1. orthorhombic ordered Hf1.5Zr0.5Co (#26): r2SCAN field gradient Vzz (Zr) -2.43 ×10²¹ V/m², field gradient's asymmetry (Zr) 0.45, quadrupole coupling size (Zr) 10.4 MHz, highest NQR line (Zr) 2.99 MHz